Calculated properties

Mg3Pt2Al (space group Fd-3m)
functional: r²SCAN
unit cell volume (Z = 16): 1647 Å³

CaRuGa2 (space group P4/mmm)
functional: PET-OMAD-S (machine-learned potential)
unit cell volume: 69.11 Å³
number of atoms in the cell: 4
volume per atom: 17.28 Å³

Cu4ScSe4 (space group I-42m)
functional: r²SCAN
unit cell volume (Z = 2): 366.1 Å³

Cs2MgTiSe4 (space group Fddd)
functional: GGA-PBE
unit cell volume (Z = 8): 2417 Å³

CdS (space group P-6m2)
functional: optB88-vdW
unit cell volume (2 atoms): 42.75 Å³

La2PtAl3 (space group R-3m)
functional: PET-MAD-S 1.6 (machine-learned potential)
unit cell volume (hexagonal axes, Z = 3): 377.0 Å³
volume per atom: 20.95 Å³

zinc-blende magnesium telluride
functional: PET-OMAD-S (machine-learned potential)
unit cell volume (8 atoms): 266.8 Å³
volume per atom: 33.35 Å³

cubic perovskite magnesium titanium trioxide
functional: PBE+U
unit cell volume (Z = 1): 56.61 Å³

Sr2CdPbS4 (space group P2/m)
functional: mBEEF
unit cell volume: 208.0 Å³
number of atoms in the cell: 8

CdNiO2 (space group Fd-3m)
functional: r²SCAN+U
unit cell volume: 704.6 Å³
number of formula units Z: 16

Sr2FeSbO6 (space group P21/c)
functional: r²SCAN+U
unit cell volume: 249.6 Å³
number of atoms in the cell: 20
volume per atom: 12.48 Å³

In5GaP4As2 (space group P3m1)
functional: PET-MAD-S 1.6 (machine-learned potential)
unit cell volume: 308.0 Å³
number of formula units Z: 1